DFT results

| Crystal | Space group | Case | Functional | Remark | Result | measured |
|---|---|---|---|---|---|---|
| TaRb3Te4 | I-43m | +3.6% biaxial strain in the (001) plane | SevenNet-0 (machine-learned potential) | - | strain energy 5.859 meV atom⁻¹; direction-averaged in-plane stress σip (positive for tension) 0.533 GPa | - |
| SnCo4Nb8Sb3 | Cm | - | LDA | - | electronic density of states near the Fermi level (within about 0.4 eV) 0.817 states/eV per atom | - |
| AuAgZr | P21/m | - | r2SCAN | - | largest on-site spin moment (sphere-integrated) 0.29 μB | - |
| La2Rh5Zn2Bi | P4/mbm | - | r2SCAN | - | Bader partial charge averaged over La sites 1.49 e; Bader partial charge averaged over Rh sites -0.67 e; Bader partial charge averaged over Zn sites 0.14 e; Bader partial charge averaged over Bi sites 0.12 e | - |
| BaCl2·H2O | Pnma | - | r2SCAN | - | ε∞ 2.78; ionic dielectric constant 5.95; index of refraction 1.67; Δn 0.008; optical reflectivity at photon energies below Eg 0.063; electronic polarizability 10.1 Å³ per formula unit | - |
| orthorhombic MoO3(100) covered by body-centered cubic Mo(110) | - | - | r2SCAN+rVV10 with HSE06 band edges | this method failed a lab check: a barrier's change between two metals on one substrate | n-SBH 0.139 eV; p-SBH 3.06 eV | Mo on MoO3: Schottky barrier for electrons = 0.19 eV (oxide or sulphide film on metal contact, Schottky emission I-V-T) |
| Ba3O | Cmme | (001) surface | r2SCAN | on (001), next to Ba | ΔE‡_diss(NH3*, r²SCAN) 0.94 eV; dissociative adsorption barrier of gas-phase NH3 (r2SCAN) 0.31 eV; r²SCAN co-adsorption energy of adjacent NH3 fragments -1.98 eV; r2SCAN TS energy for NH3 dissociation relative to the gas-phase molecule and clean surface 0.313 eV | - |
| TiAg3Y3S8 | R-3m | - | r2SCAN + spin-orbit coupling | - | spin-splitting energy ΔE (VB) 0.00 meV; valence-band spin-splitting coefficient α 0.00 eV Å; conduction-band spin splitting Δc 0.00 meV; CB spin-splitting coefficient α 0.00 eV Å | - |
| ZnLaCsTe3 | Cmcm | hole-type charge carriers | r2SCAN + spin-orbit coupling | - | S (300 K, doping 1e+18 cm⁻³) 484 uV/K; S (300 K, doping 1e+19 cm⁻³) 292 uV/K; S (300 K, doping 1e+20 cm⁻³) 135 uV/K; S (300 K, doping 1e+21 cm⁻³) 37 uV/K | - |
| ferric niobate(011) slab | P21/c | - | r2SCAN+U | - | E_surf 0.63 J/m2 | - |
| CuAsSe | P-3m1 | - | r2SCAN | - | interband imaginary permittivity ε″ at 3 eV 7.7; interband imaginary permittivity ε″ at 5 eV 7.2 | - |
| tetragonal Ta2Si(101) deposited on orthorhombic AgCuS(010) | - | - | r2SCAN+rVV10 | - | shortest interfacial contact distance 2.34 Å; interface dipole -1.37 eV | - |
| Cu2RuW | Ama2 | - | HSE06 | doubtful | electronic density of states near the Fermi level (within about 0.2 eV) 0.497 states/eV per atom | - |
| Hf2SnF11 | Ibam | - | r2SCAN | has imaginary modes | frequency of the most unstable phonon mode -33 cm^-1; frequency of the highest phonon mode 674 cm^-1 | - |
| SnGa3Au4Sr2 | P-4m2 | - | r2SCAN | - | (ρλ)_max (worst transport axis) 49.4 ×10⁻¹⁶ Ω m² | - |
| Ga4In3P6As | R3m | - | MACE-MPA-0+D3(BJ) (machine-learned potential) | - | lowest optical phonon frequency at Γ (imaginary shown as negative) 32.13 cm^-1 | - |
| SnTi2Hf | Cmcm | - | r2SCAN | - | formation energy per atom -0.34 eV/atom | - |
| Zn9Au2Sc3 | Immm | - | r2SCAN | - | Bader partial charge averaged over Sc sites 1.56 e; Bader partial charge averaged over Au sites -1.08 e; Bader partial charge averaged over Zn sites -0.28 e | - |
| Li4Mn3SnP4O16 | Pm | - | r2SCAN+U | - | ΔE_hull 43 meV atom⁻¹; mass per unit volume 3.59 g/cm³; formation energy per atom including spin-orbit coupling -2.432 eV/atom | - |
| Al6Ag | R-3m | - | HSE06 | doubtful: it includes the strain energy of another functional's geometry | formation energy per atom -0.01 eV/atom | - |
| SnTiO4 | Cmmm | - | r2SCAN | - | splitting of the top two valence bands 0.54 eV | - |
| PtLa3NTe | P21/m | - | r2SCAN+rVV10 | - | theoretical band-gap energy (incl. SOC) 0.00 eV | - |
| Pt2Co2GeSi3 | Pm | - | PBEsol | - | volume 13.3 A^3/atom | - |
| GaY3N | Pm-3m | +1.6% uniaxial strain along [001] | LDA | - | volume 20.3 A^3/atom | - |
| Au3FrS2 | P-3m1 | - | r2SCAN | - | lowest optical phonon frequency at Γ (imaginary shown as negative) 35.08 cm^-1; average electronic part of the relative permittivity 4.944; long-wavelength refractive index n∞ averaged over polarisation directions 2.224; birefringence (ne − no) -0.424 | - |
| C10H7ClN4 | P-1 | - | r2SCAN+rVV10 | - | theoretical VBM–CBM gap 3.25 eV | - |
| SnRhY2 | P21/m | - | r2SCAN | - | occupation n_4d per Y atom 1.9; EF-referenced center of mass of the occupied Y 4d partial DOS -1.92 eV; occupation n_4d per Rh atom 8.4; EF-referenced center of mass of the occupied Rh 4d partial DOS -2.44 eV; occupation n_5s per Sn atom 1.4; EF-referenced center of mass of the occupied Sn 5s partial DOS -7.60 eV | - |
| SnBa2Te5 | Pnma | - | r2SCAN+rVV10 | - | EF-referenced center of mass of the occupied Te 5s partial DOS -11.52 eV; occupation n_5p per Te atom 4.7; EF-referenced center of mass of the occupied Te 5p partial DOS -2.95 eV | - |
| Ag3ZnCu2La6 | I4mm | on the lattice of Y6Cu2ZnAg3 | HSE06 | - | theoretical VBM–CBM gap 0.00 eV | - |
| defect chalcopyrite zinc gallium sulfide | - | - | revPBE | - | formation energy per atom -0.70 eV/atom | - |
| SnZnCuO4 | Imma | at 300 K | r2SCAN | - | phonon thermal conductivity in the a direction inside one 100 nm grain 8.5 W/mK; b-axis lattice thermal conductivity of a single 100 nm grain 12 W/mK; c-axis lattice thermal conductivity of a single 100 nm grain 6.2 W/mK | - |
| ZrMnBe2B2 | P-3m1 | (01-11) surface | r2SCAN | - | E_surf 2.40 J/m2 | - |